Computed values

compound  space group  theory  undoped electrical conductivity over relaxation time along the a axis at 900 K [×10¹⁸ per Ω m s]  intrinsic c-axis conductivity per unit relaxation time (σ<sub>c</sub>/τ) at T = 900 K [×10¹⁸ per Ω m s]
alpha-YSF  P4/nmm  r²SCAN + SOC  0.00021  5.9e-05